Calculated properties

Q: What does AMSET without the carriers' screening of phonons (r²SCAN's bands fitted to HSE06's, with spin-orbit coupling) give for Na2Ni3O7 (P-1) (temperature: 600, bands: hse06, carriers: holes, doping: 19)?
A: The rate at which polar phonons scatter holes in the pure crystal at 600 K is 169.9 per ps and the Seebeck coefficient with 10¹⁹ holes per cm³ at 600 K by AMSET is 692 μV/K.